Task: estimate the PBE result for Ge13 Sn3 (space group #156).
Answer: unit cell volume 418.8 Å³, number of formula units Z 1 and volume per atom 26.18 Å³

Q: What does rVV10 give for C6H2Br2N2O (space group P212121)?
A: The unit cell volume (Z = 4) is 716.9 Å³.

Q: What does HSE06 give for Hg3 Li1 Pd2 Y6 (space group #107)?
A: The unit cell volume (24 atoms) is 577.8 Å³.

Task: estimate the B3LYP result for Cd1 Cu2 Ge1 S2 Te2 (space group #5).
Answer: unit cell volume (16 atoms) 408.5 Å³ and volume per atom 25.53 Å³

Task: estimate the r²SCAN result for B4 Pu1 Sc1 (space group #191).
Answer: unit cell volume 64.98 Å³ and number of formula units Z 1

Q: What does r²SCAN give for Gd4 Ge3 Ni1 O13 (space group #173)?
A: The unit cell volume (Z = 2) is 530.5 Å³.

Task: estimate the r²SCAN result for As2 O11 Si4 (space group #1).
Answer: unit cell volume (17 atoms) 268.1 Å³

Q: What does PBEsol give for Lu1 O2 Rb1 (space group #194)?
A: The unit cell volume is 127.9 Å³, the number of formula units Z is 2 and the volume per atom is 15.99 Å³.

Q: What does vdW-DF-cx give for Cu1 H2 K1 (space group #12)?
A: The unit cell volume is 247.1 Å³ and the number of formula units Z is 4.

Q: What does r²SCAN give for Si14 V5 (space group #5)?
A: The unit cell volume is 527.4 Å³, the number of atoms in the cell is 38 and the volume per atom is 13.88 Å³.

Q: What does PBEsol give for SrRh2Ga2 (space group P4/nmm)?
A: The unit cell volume is 186.2 Å³, the number of atoms in the cell is 10 and the volume per atom is 18.62 Å³.

Task: estimate the MACE-MPA-0 (machine-learned potential) result for Ru2 V1 (space group #71).
Answer: unit cell volume (Z = 2) 82.71 Å³